r2SCAN+rVV10 gives In19Se81 glass (remark: a learned potential made the glass) a harmonic heat capacity (100 K) of 0.216 J/(g K), a harmonic heat capacity (150 K) of 0.250 J/(g K), a harmonic heat capacity (200 K) of 0.266 J/(g K), a harmonic heat capacity (250 K) of 0.274 J/(g K), a harmonic heat capacity (300 K) of 0.279 J/(g K) and a harmonic heat capacity (400 K) of 0.284 J/(g K).

r2SCAN+SOC gives K2CuAsBr6 [Fm-3m, no. 225] a r2SCAN gap with the coupling of 0.26 eV.